Calculated properties

crystal, space group, case, method, remark, mean clamped-ion dielectric constant, polarization-averaged long-wavelength refractive index
IrLiRb2I2Br4, C2/m, -, PBEsol, -, 3.867, 1.967
NbRhGe, F-43m, +1% uniaxial strain along [110], PBEsol, doubtful, 22.80, 4.775